According to r2SCAN, TiLaBaN3 (space group P2_1/c) has a unit cell volume (Z = 4) of 426.7 Å³.
At the PBEsol level, InSc4N5 (space group R-3m) shows a unit cell volume (hexagonal axes, 30 atoms) of 342.5 Å³.
At the PET-OMat-S (machine-learned potential) level, Ir2GdKS6 (space group P4/mmm) shows a unit cell volume (10 atoms) of 203.7 Å³ and a volume per atom of 20.37 Å³.
According to HISS, HgNa2SiTe4 (space group I-42m) has a unit cell volume (16 atoms) of 562.0 Å³.
According to r2SCAN, TaLi3Te4 (space group P-43m) has a unit cell volume of 292.6 Å³ and a number of atoms in the cell of 8.
According to N12, Ni4GeS4Se (space group R3m) has a unit cell volume (hexagonal axes) of 410.9 Å³ and a number of formula units Z of 3.
According to r2SCAN, FeKO2 (space group R3) has a unit cell volume (hexagonal axes) of 648.7 Å³ and a number of atoms in the cell of 36.
At the PBEsol level, Sc4Ga3N7 (space group R3m) shows a unit cell volume (hexagonal axes, Z = 3) of 436.8 Å³.
According to r2SCAN, Ga3Zr (space group Pm-3m) has a unit cell volume of 68.40 Å³, a number of formula units Z of 1 and a volume per atom of 17.10 Å³.
According to SCAN+rVV10, chalcopyrite-ordered Ga2AsSb has a unit cell volume of 404.2 Å³, a number of atoms in the cell of 16 and a volume per atom of 25.26 Å³.
According to SevenNet-l3i5 (machine-learned potential), ZrSiO4 (space group P2_12_12) has a unit cell volume of 124.7 Å³ and a number of formula units Z of 2.
At the SCAN+rVV10 level, Mn2V (space group Fd-3m) shows a unit cell volume of 273.2 Å³ and a number of atoms in the cell of 24.
At the r2SCAN level, beta-MnO2 shows a unit cell volume of 54.96 Å³ and a number of formula units Z of 2.
According to vdW-DF-cx, Rh2TiY (space group P4/mmm) has a unit cell volume (4 atoms) of 67.49 Å³ and a volume per atom of 16.87 Å³.
According to HSE06, V5PtNa18Cl36 (space group P2) has a unit cell volume of 1544 Å³ and a number of formula units Z of 1.
According to r²SCAN+rVV10, Ge3Cl8 (space group P21/c) has a unit cell volume (Z = 2) of 533.8 Å³.